PBEsol+U gives InMnVF6 (P312) (-2.4% uniaxial strain along [11-20]) a magnetic moment of 0.78 μB per atom.
r²SCAN gives HfSi (I41/amd) a magnetic moment of 0.00 μB per atom.
r²SCAN predicts that Cr4As3 (Cm) has a magnetic moment of 0.00 μB per atom.
r²SCAN predicts that Ti4NbAl (Pmma, #51) has a magnetic moment of 0.00 μB per atom.